Simulation summary

Within r2SCAN+SOC, the (001) face of TaNbGe in Pnma (film 8.4 angstroms in thickness) is found to have a γ_surf of 2.3 J/m^2.
Within DFT-r2SCAN, the (312) surface of Y2BiO2 in Cmce (remark: perhaps lowered by a distortion) is found to have a γ_surf of 0.9 J/m^2.
Within DFT-r2SCAN, the (100) surface of CdBe5Se6 in P-4m2 is found to have a γ_surf of 0.5 J/m^2.
The (101) face of Al2GeS in I-42d (terminated by half a plane of Al over S, Al and Ge) was studied in DFT-r2SCAN, where its γ_surf equals 1.0 J/m^2.
The (201) face of Sr2La2O5 in Cmce was studied in DFT-r2SCAN, where its γ_surf equals 1.0 J/m^2.
Within DFT-r2SCAN, the (100) face of Si3O6S in P2_1 is found to have a γ_surf of 1.6 J/m^2.
The (001) face of ZrBi in Cmcm (terminated by Bi over Zr) was studied in DFT-r2SCAN, where its γ_surf equals 1.0 J/m^2.
Within DFT-r2SCAN, the (100) surface of MgAl2O4 spinel in Fd-3m (another cut) is found to have a γ_surf of 1.7 J/m^2. Experiment gives MgAl2O4 (spinel, Fd-3m) a mean surface energy of 1.8 J/m² (surface enthalpy, derived indirectly, oxide melt solution calorimetry).